{"compound": "AlPtHf", "space_group": "No. 189", "method": "DFT-r2SCAN", "resistivity at 300 K [μΩ cm]": 63.0}
{"compound": "CuGdOSe", "space_group": "No. 129", "method": "DFT-HSE06", "electronic permittivity": 6.59, "refractive index": 2.57, "birefringence": 0.172, "reflectance below the gap": 0.193, "electronic polarisability [Å³ per formula unit]": 10.4}